Formula & Space group & System & Functional & Remark & Result \\
\hline
ZrAu2Al & P63/mmc & -0.8% biaxial strain in the (0001) plane & EAM (force field) & - & strain energy 1.039 meV atom⁻¹; average in-plane stress (tensile positive) -1.022 GPa \\
SrMgZn₂ & #194 & - & r2SCAN meta-GGA & - & wavelength of the reflectance dip 520 nm; reflectivity at the dip 47 % \\
YInSe₃ & #156 & 300 K & r2SCAN+rVV10 & - & κL along a 8.0 W/m-K; lattice contribution to the b-axis thermal conductivity 8.0 W/m-K; lattice thermal conductivity along [001] 1.3 W/m-K \\
BaZn(BO₃)F & #174 & mobile electrons & r2SCAN + spin-orbit coupling & - & thermopower at room temperature for a doping level of 1e+18 cm⁻³ -405 μV K⁻¹; thermopower at room temperature for a doping level of 1e+19 cm⁻³ -214 μV K⁻¹; thermopower at room temperature for a doping level of 1e+20 cm⁻³ -69 μV K⁻¹ \\
manganotapiolite (manganese(II) tantalate) & - & - & r2SCAN+U & - & conduction-band density-of-states effective mass 2.5 mₑ; 300 K effective density of conduction-band states NC 9.7e+19 per cm³; splitting between the lowest CB and the next like-spin CB 0.05 eV; mh 4.6 mₑ; DOS effective mass m*_DOS (holes) 3.6 mₑ; effective valence band density of states (300 K) 1.7e+20 per cm³ \\
Pt₅GaP & #123 & - & r2SCAN + spin-orbit coupling & The undoped crystal's own electrons and holes change the coefficient by 10 μV/K or more up to 10²⁰ per cm³ at 300 K, up to 10²¹ at 600 K and up to 10²¹ at 900 K, and the second set's often at heavier doping and lower temperature too. Those values, of which some even have their sign reversed, hang on the overlap, and on giving electrons and holes the same relaxation time. r2SCAN can close a real gap. HSE06 gives these bands no gap & intrinsic conductivity normalised by the relaxation time τ at room temperature 150 ×10¹⁸ per Ω m s; intrinsic conductivity normalised by the relaxation time τ at 600 K 160 ×10¹⁸ per Ω m s; intrinsic conductivity normalised by the relaxation time τ at 900 K 160 ×10¹⁸ per Ω m s \\
Ra₂CeNbO₆ & #12 & - & r2SCAN+U & - & calculated smallest valence-to-conduction band separation at the same k-point 0.47 eV; calculated band gap with SOC 0.43 eV \\
ScZrZn₆ & #187 & - & DFT (PBEsol) & without LO-TO splitting & highest Γ-point phonon frequency 261 cm^-1 \\
GeSbTe₃ & #11 & - & SCAN+rVV10 & - & calculated E_gap 0.00 eV \\
A15 trimolybdenum silicide & #223 & +3% biaxial (001) strain at constant perpendicular cell length & rMS-RPBEl & doubtful & density of states N(E) averaged over approximately EF ± 0.2 eV 0.519 states/eV per atom \\
Ba2GaSnP & P21/m & - & r2SCAN + spin-orbit coupling & The undoped crystal's own electrons and holes change the coefficient by 10 μV/K or more up to 10¹⁹ per cm³ at 300 K, up to 10²⁰ at 600 K and up to 10²⁰ at 900 K, and the second set's often at heavier doping and lower temperature too. Those values hang on the gap, and on giving electrons and holes the same relaxation time. r2SCAN usually makes a gap too narrow. HSE06 gives these bands a gap of 0.25 eV & S_undoped(300 K) with DOS scattering 133 μV K⁻¹; S_undoped(600 K) with DOS scattering 100 μV K⁻¹; S_undoped(900 K) with DOS scattering 82 μV K⁻¹ \\
NbS2F2 & P-1 & - & r2SCAN+rVV10 shifted to the HSE06 gap & - & calculated blueshift of the absorption onset from the bandgap 0.09 eV; energy at which direct absorption first reaches 10 per micrometre 3.93 eV; α at 589 nm (direct transitions only) 0.00 per μm; theoretical maximum power conversion efficiency of a 0.5 μm thick solar cell from direct absorption 7.9 % \\